[r²SCAN] EuHgSn (space group P6₃mc): S_vib(50 K) = 33.3 J/(mol K), S_vib(100 K) = 72.9 J/(mol K), S_vib(200 K) = 121.2 J/(mol K), S_vib(298 K) = 150.3 J/(mol K), S_vib(600 K) = 202.2 J/(mol K), S_vib(1000 K) = 240.3 J/(mol K)
[r²SCAN+U+rVV10] CsNiBr3 (space group P63/mmc): CV at 50 K = 65.5 J/(mol K), CV at 100 K = 101.0 J/(mol K), CV at 200 K = 118.0 J/(mol K), CV at 298 K = 121.5 J/(mol K), CV at 600 K = 124.0 J/(mol K), CV at 1000 K = 124.5 J/(mol K)
[r²SCAN] ScMgRh (space group I4mm): distance to the convex hull = 100 meV/atom, cohesive energy (E_coh) = 4.34 eV per atom, Fermi-level density of states = 0.20 per eV per atom, unrenormalised electronic heat capacity coefficient = 1.38 mJ/(mol K²), theoretical density = 5.17 g cm⁻³
[r²SCAN, harmonic] CaMg₂H₆ (space group P3̄1m): r2SCAN first phonon gap ω_top/ω_bottom (no gap = 1) = 1.21, E_ZPE (r2SCAN) = 132.7 meV/atom, r2SCAN vibrational entropy at 298 K = 105.3 J/(mol K)